Computed values

CuBe2 (Fd-3m); r²SCAN; interband contribution to ε$_2$ at 3 eV 16; interband contribution to ε$_2$ at 5 eV 9.0
V$_6$AlSn (Pm-3, No. 200); HSEsol; electronic DOS in a window of about ±0.4 eV centered on the Fermi energy 1.075 states/eV per atom
PbO/MoSi$_2$N$_4$ bilayer; r2SCAN+rVV10; E$_b$ 13.0 meV/Å^2; vertical distance between the layers 3.63 Å; interfacial dipole step ΔV 0.138 eV
Na$_2$Mn$_2$(C$_2$O$_4$)$_3$·2H$_2$O (P2$_1$/c, No. 14); r2SCAN+U+rVV10; single-crystal elastic constant C44 5.4 GPa; single-crystal elastic constant C55 9.6 GPa; single-crystal elastic constant C66 14.6 GPa; single-crystal elastic constant C15 6.5 GPa; single-crystal elastic constant C25 6.6 GPa; single-crystal elastic constant C35 4.6 GPa
NiTiWO$_6$ (P-31c, No. 163); HSE06; computed smallest direct band-gap energy E$_g$,dir 3.97 eV; computed band gap with SOC 3.83 eV
Ag$_8$SiS$_6$ (Pna2$_1$, No. 33); r2SCAN with the gap of HSE06, with independent particles; maximum refractive index over all polarization directions at a wavelength of 1550 nm 2.75
Cs2Mg2PSb (P4mm); r²SCAN; hole eff. mass (directional harmonic avg.) 0.648 m_e
amorphous S$_{37}$Sb$_{47}$Te$_{16}$; r2SCAN+rVV10 (remark: a learned potential made the glass); mass density 4.890 g/cm^3; Young modulus 20.529 GPa; average number of nearest neighbors per atom 2.563; bond length averaged over all bonds 2.655 Å; energy of formation -0.104 eV/atom
Ti$_3$GaC (Cmcm, No. 63); r²SCAN; volume 14.1 A^3/atom
ordered TaW$_{0.5}$Mo$_{0.5}$C$_2$ (11-20) (P3m1, No. 156), t$_{film}$ = 7.4 Å; HSE06 (remark: doubtful: it includes the strain energy of another functional's geometry); surface energy 3.25 J m-2
ordered PbZr$_{0.5}$Ti$_{0.5}$O$_3$ (R3m, No. 160), Mo on the Pb site, Wyck. 3a, frac. coords. 0 0 0; HSE06; (3+/4+) thermodynamic transition level above the valence band edge 1.57 eV; (3+/4+) thermodynamic transition level below the conduction band edge 2.33 eV; (2+/3+) thermodynamic transition level above the valence band edge 2.10 eV; (2+/3+) thermodynamic transition level below the conduction band edge 1.80 eV
cubic AlAs(110) on top of cubic In$_2$O$_3$(110); r2SCAN+rVV10; interfacial work of separation 1.51 J m-2; shortest interatomic distance across the interface 1.76 Å; interface dipole barrier 1.14 eV
VWSe2S2 (P-6m2); r2SCAN+U+rVV10 and HSE06 (remark: signs depend on the cell's orientation); d22 coefficient -1.2 pC/N
Cs$_2$KScBi$_2$ (Ibam, No. 72); r2SCAN+rVV10; E$_f$ -0.71 eV/atom
Cu3OF5 (P1); r²SCAN; volume 10.9 A^3/atom
MgMnCr4Se8 (F-43m); r²SCAN; Curie temperature 186 K; molecular-field ordering temperature 289 K; Curie-Weiss temperature θ$_{CW}$ 251 K; magnon bandwidth 76 meV; spin wave stiffness D 70 meV Å²; micromagnetic exchange stiffness 1.6 pJ/m
NiSc7Cl12 (R-3); r²SCAN; energy above the hull (EAH) 0.0 meV atom⁻¹; cohesive energy 4.51 eV/atom; ρ 2.88 g/cm^3
C$_{22}$I$_{14}$ (C2/m, No. 12); rVV10; volume 23.7 A^3/atom
1T-TiS$_2$; LDA; E$_f$ -1.48 eV/atom; vs experiment: formation enthalpy -407.1 kJ/mol, or -1.406 eV/atom (hexagonal, 298 K)
Ta$_3$Se$_4$ (P6$_3$/m, No. 176); r²SCAN; D(E$_F$) 0.42 per eV per atom
SrBi$_2$O$_4$ (I4$_1$, No. 80); r²SCAN; r²SCAN energy gap without spin-orbit interaction 2.82 eV
Pt$_3$Zn$_2$Al (Cmmm, No. 65); r²SCAN; D(E$_F$) 0.19 per eV per atom
ordered AgGa$_{0.5}$Al$_{0.5}$O$_2$ (P-3m1, No. 164); full matrix elements in PBEsol, on HSE06's bands; full-matrix-element hole mobility 10 cm² V⁻¹ s⁻¹
FeRu5Ga6 (Immm); r²SCAN; avg. Bader vol. (Fe) 12.0 Å^3; avg. Bader vol. (Ru) 16.6 Å^3; avg. Bader vol. (Ga) 11.3 Å^3